Computed values

BEEF-vdW, on RPBE's structures gives the (110) surface of SrIrGa3 (Cmcm) an adsorption energy of H by BEEF-vdW of -0.05 eV, an adsorption energy of S by BEEF-vdW of -1.611 eV and an adsorption energy of H less that of S by BEEF-vdW of 1.56 eV.